Calculated properties

Q: What does PBEsol give for the (100) facet of LaMgPdSi2 (No. 119) (8.3 Å film)?
A: The density of states within about 0.2 eV of the Fermi energy is 0.560 states/eV per atom.

Q: What does r²SCAN give for InNZr2 (No. 166)?
A: The density of states within about 0.2 eV of the Fermi energy is 0.441 states/eV per atom and the mean magnitude of the group velocity on the Fermi surface is 3.943 10⁵ m/s.

Task: estimate the optB86b-vdW result for HfMnCoPt (Pmmm) (+1% biaxial strain in the (001) plane, other dimensions held).
Answer: density of states within about 0.2 eV of the Fermi energy 0.640 states/eV per atom, mean magnitude of the group velocity on the Fermi surface 3.544 10⁵ m/s, spin polarisation of the electronic states near the Fermi level -67.40 % and maximum atom-resolved spin moment 3.086 Bohr magnetons

Task: estimate the HSE06 result for C2HfV2 (No. 71).
Answer: density of states within about 0.2 eV of the Fermi energy 0.262 states/eV per atom, Voigt–Reuss–Hill shear modulus 161.2 GPa, E_VRH 388.7 GPa, Poisson's ratio (Hill) 0.205, longitudinal wave velocity of the polycrystalline aggregate 7.141 km/s and isotropic aggregate V_S 4.349 km/s

Q: What does r²SCAN give for LuSbY (No. 129)?
A: The density of states within about 0.2 eV of the Fermi energy is 0.705 states/eV per atom.

Task: estimate the r2SCAN-L result for the (100) facet of Cu3NiPt2 (No. 12) (15.6 Å film).
Answer: density of states within about 0.2 eV of the Fermi energy 0.665 states/eV per atom

Task: estimate the vdW-DF-C09 result for Mn2Ti7 (No. 12) (-0.8% biaxial strain in the (001) plane).
Answer: density of states within about 0.2 eV of the Fermi energy 1.047 states/eV per atom

Q: What does PBEsol give for Co2N (No. 162)?
A: The density of states within about 0.2 eV of the Fermi energy is 0.995 states/eV per atom.

Task: estimate the AM05 result for CuRu4 (No. 71) (+2.4% biaxial strain in the (001) plane).
Answer: density of states within about 0.2 eV of the Fermi energy 1.136 states/eV per atom

Task: estimate the HSE06 result for ILaO4P2 (No. 123).
Answer: density of states within about 0.2 eV of the Fermi energy 0.194 states/eV per atom

Q: What does r²SCAN give for BaSiZn2 (No. 166) (on the lattice of BaCu2Si)?
A: The density of states within about 0.2 eV of the Fermi energy is 0.522 states/eV per atom, the mean magnitude of the group velocity on the Fermi surface is 5.310 10⁵ m/s, the Drude ħω_p (rms average over x, y and z) is 4.898 eV, the unscreened plasma energy in the basal plane is 5.083 eV, the intraband plasma frequency ω_p (E ∥ c) is 4.505 eV and the mean ρ_0 × λ over crystal directions is 13.28 10⁻¹⁶ Ω m².

Q: What does vdW-DF-C09 give for the (010) facet of AgAlCu (No. 11) (8.8 Å film) (remark: doubtful)?
A: The density of states within about 0.2 eV of the Fermi energy is 0.332 states/eV per atom.

Task: estimate the LAK result for CoCr (No. 62) (at 20 GPa).
Answer: density of states within about 0.2 eV of the Fermi energy 1.031 states/eV per atom

Q: What does MS-B86bl give for C2Pd2Pt (No. 5) (-1.5% biaxial strain in the (010) plane)?
A: The density of states within about 0.2 eV of the Fermi energy is 0.423 states/eV per atom.

Q: What does TM give for Ag3SiTe4 (I-42m)?
A: The density of states within about 0.2 eV of the Fermi energy is 0.607 states/eV per atom.

Task: estimate the r2SCAN+rVV10 result for the (100) facet of CoGe2Hf3 (No. 62) (10.5 Å film).
Answer: density of states within about 0.2 eV of the Fermi energy 0.625 states/eV per atom